compound & space group & theory & avg. NN distance at the Sn site (6 neighbors) [angstrom] \\
\hline
SrSnP2O8 & C2/m & r2SCAN & 2.040 \\